Kr (space group P63/mmc) by HSE06+D3 (remark: doubtful: two programs disagree under rVV10) -> conventional cell volume (2 atoms) 115.1 Å³, volume per atom 57.56 Å³
Al2As3In2Sb (space group Pm) by TPSS -> unit cell volume 221.3 Å³, number of atoms in the cell 8, volume per atom 27.66 Å³
AlCsH6NaRb (space group F-43m) by PBEsol -> unit-cell volume 582.7 Å³, number of formula units Z 4
Ca3Cl3KSi (space group Pm-3m) by HSEsol -> conventional cell volume (8 atoms) 207.6 Å³, volume per atom 25.95 Å³
Na3Cu2US6 (space group C2/m) by r2SCAN -> unit cell volume (24 atoms) 483.6 Å³
AlGaIn8P6Sb4 (space group C2) by HSE06 -> unit cell volume (40 atoms) 1119 Å³
MoSeTe (space group R3m) by PBE+D3(BJ) -> cell volume V (hexagonal axes, Z = 3) 196.0 Å³
Ru2IrCuAl2 (space group P4/mmm) by PBEsol -> cell volume 77.92 Å³, number of formula units Z 1
Al5BiP4 (space group Pm) by r2SCAN+rVV10 -> volume of the unit cell (Z = 8) 1720 Å³
K3P (space group P63cm) by HSEsol -> unit cell volume 814.6 Å³, number of formula units Z 6
Bi2FeO6Pd (space group P-1) by r2SCAN+U+rVV10 -> conventional cell volume (Z = 2) 248.8 Å³, volume per atom 12.44 Å³
Ge4Zr5 (space group P63/mcm) by LDA -> unit cell volume (18 atoms) 325.8 Å³, volume per atom 18.10 Å³
rock-salt HfN (space group Fm-3m) by WC -> volume of the unit cell (Z = 4) 91.42 Å³
Al2PAs (space group R3m) by WC -> volume of the unit cell (hexagonal axes) 263.8 Å³, number of atoms in the cell 12
MoNTa (space group I-4m2) by r2SCAN -> unit cell volume 151.0 Å³, number of formula units Z 4
F8GaKSn2 (space group P-1) by r2SCAN -> unit cell volume 206.0 Å³, number of atoms in the cell 12, volume per atom 17.17 Å³
Nb4Rh4SbSn3 (space group P-43m) by optB88-vdW -> cell volume V 239.1 Å³, number of formula units Z 1
GaGeKO4 (space group P63) by PBEsol -> unit-cell volume 221.5 Å³, number of formula units Z 2, volume per atom 15.82 Å³
VMoC (space group P4/nmm) by r2SCAN -> unit cell volume (6 atoms) 69.12 Å³
rock-salt LaAs (space group Fm-3m) by MS-PBEl -> conventional cell volume 237.4 Å³, number of atoms in the cell 8, volume per atom 29.67 Å³
FrAu3Se2 (space group C2/m) by PBEsol -> unit cell volume (Z = 2) 363.2 Å³, volume per atom 30.26 Å³
double perovskite Ba2NbO6Y by PET-MAD-S 1.6+D3(BJ) (machine-learned potential) -> unit-cell volume (Z = 4) 599.4 Å³
CoGe2O6 (space group P42/mnm) by r2SCAN+U -> unit cell volume 163.8 Å³, number of atoms in the cell 18
TaNb2B2 (space group P4/mbm) by r2SCAN -> volume of the unit cell 126.7 Å³, number of atoms in the cell 10
columbite CaNb2O6 by HSE06 -> cell volume V 454.0 Å³, number of formula units Z 4
cubic CrN by PBE (remark: not the ground state; doubtful) -> unit cell volume (Z = 4) 72.26 Å³, volume per atom 9.033 Å³
RaLaFeO4 (space group I4mm) by r2SCAN+U -> cell volume (14 atoms) 217.0 Å³
SnGe4C (space group Cm) by AM05 -> volume of the conventional unit cell 508.8 Å³, number of atoms in the cell 24
BaNaO9P3 (space group P212121) by r2SCAN -> volume of the conventional unit cell (56 atoms) 788.5 Å³, volume per atom 14.08 Å³
Au3Cu (space group Pm-3m) by SevenNet-0 (machine-learned potential) -> volume of the unit cell 66.48 Å³, number of atoms in the cell 4
Ge2ScZn2 (space group Cmcm) by r2SCAN -> unit cell volume (20 atoms) 330.4 Å³
Cd2SSe2TeZn2 (space group Pmm2) by r2SCAN -> cell volume V 209.5 Å³, number of formula units Z 1